Computed values

Crystal	Method	Remark	Result
amorphous Ti0.8Hf0.2O2 on monolayer MoS2	r²SCAN with hybrid band edges	a learned potential made the glass; this method failed its lab check	VBO (hole barrier) 2.063 eV
Ba2BiSbO6 (11-20) with a Nb4O5 (100) overlayer	r²SCAN+rVV10 with HSE06 band edges	this method failed a lab check: a barrier's change between two metals on one substrate	p-type Schottky barrier 2.31 eV
Tb2O3/Ge (001) insulator-semiconductor interface	r²SCAN with hybrid band edges	a learned potential made the glass; this method failed its lab check; 4f levels left out	VBO (hole barrier) 2.32 eV; IPE threshold 3.04 eV
largely disordered Lu3Al on ZrO2, with 7 O/nm² at the interface	r²SCAN with HSE06 band edges	a learned potential made the glass; doubtful	p-type Schottky barrier 4.371 eV